Simulation summary

Formula & Space group & Case & Theory & Remark & Result \\
\hline
Ge2SSe & I-42d & - & PET-OMat-S (machine-learned potential) & doubtful: it relaxed to a cell whose proportions differ from the given one's by over 8% & lowest zone-centre optic mode frequency (negative when imaginary) -118.5 cm⁻¹ \\
Fe$_2$Rh$_2$H & Cmce, no. 64 & (010) surface & DFT (r2SCAN) & - & surface energy γ 1.44 J/m^2 \\
CsAmMo$_2$O$_8$ & Pccm, no. 49 & - & DFT (r2SCAN) & - & minimum Mo–O interatomic distance 1.72 angstrom; minimum Am–O interatomic distance 2.37 angstrom; minimum Cs–O interatomic distance 3.12 angstrom \\
hexagonal Li$_2$O$_2$ & P6$_3$/mmc, no. 194 & Va$_{O}^{×}$, O-rich & DFT (r2SCAN) & - & defect formation energy without geometry optimisation 1.52 eV; net moment change 0.0 μ_B \\